Calculated properties

Interstitial N in TiWCu (P4/nmm) was studied in r²SCAN, where its binding energy of a single interstitial N atom equals 1.41 eV, its relaxation volume Ω_rel of an interstitial nitrogen atom equals 8.2 Å3 and its change in total magnetic moment of the cell on adding one N atom equals 0.00 μ_B.